DFT results

orthorhombic CaZrO3(001) deposited on perovskite YScO3(001) / r2SCAN+rVV10 / work of separation: 3.22 J/m² / shortest distance across: 2.08 Å / interface dipole: -0.116 eV
Gd1 Lu1 O3 (Pnma) / r2SCAN+U, at the ground state's structure / estimated depth of Ce³⁺'s 5d level below the conduction band: 0.41 eV
As3 Ba2 Pt4 Zn1 (P-4m2) / r2SCAN / states at Fermi level with spin-orbit coupling: 0.47 per eV per atom
Al2 Ga2 Re3 Si4 Tc1 (P4mm) / HSE06 / calculated least direct gap: 1.48 eV / calculated band gap with spin-orbit coupling: 0.73 eV
Fe3 O24 P6 Sb1 (R3) / r2SCAN+U / resistivity times mean free path along worst axis: 339 ×10⁻¹⁶ Ω m² / spin polarisation of current: -100 %
C1 Cr2 Sn1 (P63/mmc), lattice fixed to that of V2CSn / PBEsol / net magnetic moment: 0.50 μB per atom
Al1 Mg5 Pd4 (P4/mmm) / r2SCAN / formation energy: -0.58 eV per atom
ErYMgS4 (Imma) / r2SCAN (remark: 4f levels left out) / energy above hull: 5 meV/atom / density: 3.98 g/cm³